{"compound": "O3-sodium cobalt oxide", "method": "r²SCAN+U", "ΔE_hull [meV per atom]": 0.0, "density [g/cm^3]": 5.08}
{"compound": "Na2SrCeBr8", "space_group": "P2/m", "method": "r²SCAN+rVV10", "ΔE_hull [meV per atom]": 54, "cohesive energy of the solid [eV per atom]": 3.58, "density [g/cm^3]": 3.76}
{"compound": "orthorhombic Na2NiGaF7", "space_group": "Imma, #74", "method": "r²SCAN+U", "ΔE_hull [meV per atom]": 3, "density [g/cm^3]": 3.79}
{"compound": "rhombohedral Li7TaO6", "space_group": "R3, #146", "method": "r2SCAN meta-GGA", "ΔE_hull [meV per atom]": 35, "cohesive energy of the solid [eV per atom]": 4.95, "density [g/cm^3]": 4.22, "ΔE_f with SOC [eV per atom]": -2.376}